Computed values

[r²SCAN+rVV10] Ba₈AgGa₂ (#12): volume of the unit cell = 1025 Å³, number of atoms in the cell = 22
[PET-OMat-S (machine-learned potential)] FeCoGa (#156): volume of the conventional unit cell (Z = 2) = 70.73 Å³
[PBE] NbMo₂CrN₄ (#164): volume of the conventional unit cell (8 atoms) = 79.49 Å³
[HISS] HfTi₂Fe₂OsAl₆ (#8): cell volume (24 atoms) = 331.3 Å³, volume per atom = 13.81 Å³
[r2SCAN] FeSi-type manganese silicide: volume of the unit cell = 94.72 Å³, number of atoms in the cell = 8, volume per atom = 11.84 Å³
[optB88-vdW] manganous bromide (MnBr₂) (#164): volume of the unit cell = 79.89 Å³, number of formula units Z = 1
[Stillinger-Weber (force field)] ZnCd₇S₄Se₃Te (#6): unit cell volume = 421.1 Å³, number of formula units Z = 1, volume per atom = 26.32 Å³
[MACE-MPA-0 (machine-learned potential)] SnSi₃GeO₉ (#5): unit cell volume = 338.7 Å³, number of formula units Z = 2
[r2SCAN] Zr₂Ti₃Ge₄ (#14): conventional cell volume (18 atoms) = 307.2 Å³
[r²SCAN+rVV10] SrAg₂GeS₄ (#31) (remark: doubtful: it relaxed to a cell whose proportions differ from the given one's by over 8%): unit-cell volume (Z = 2) = 375.5 Å³
[r2SCAN] cesium strontium iodide (CsSrI₃) (#63): conventional cell volume (20 atoms) = 970.8 Å³
[rigid-ion Morse (force field)] Ti₂GeO₆ (#5) (remark: doubtful): unit cell volume = 332.5 Å³, number of atoms in the cell = 18
[PBEsol] Mn₂FePtNi₄ (#2): volume of the conventional unit cell = 91.75 Å³, number of atoms in the cell = 8
[HISS] Cr3Si (Pm-3n): unit cell volume (8 atoms) = 86.42 Å³, volume per atom = 10.80 Å³
[PBEsol] InGa₂AlAs₄ (#111): unit cell volume (8 atoms) = 191.9 Å³
[PBE0] matlockite-type strontium fluoride iodide: unit-cell volume (Z = 2) = 174.4 Å³
[r2SCAN] Y₃Mg₃Rh₂Pt (#189): volume of the unit cell = 187.0 Å³, number of atoms in the cell = 9
[optPBE-vdW] CoCuBi (#216): volume of the unit cell (Z = 4) = 234.0 Å³
[PBE] rock-salt PbTe (Fm-3m): conventional cell volume (Z = 4) = 282.7 Å³, volume per atom = 35.33 Å³
[HSE06] ZnIn₄Sb₄S (#160): unit cell volume (hexagonal axes, Z = 3) = 972.0 Å³, volume per atom = 32.40 Å³
[LDA] SiGeS₂Se₂ (#164): conventional cell volume = 117.6 Å³, number of atoms in the cell = 6
[MACE-MPA-0 (machine-learned potential)] TaNbO4 (Cmmm): volume of the conventional unit cell = 145.6 Å³, number of atoms in the cell = 12
[PBEsol] UPtGe (#189): unit cell volume (9 atoms) = 171.5 Å³
[PET-OMat-S (machine-learned potential)] Hf₄ZrC₅ (#166): conventional cell volume (hexagonal axes) = 378.9 Å³, number of formula units Z = 3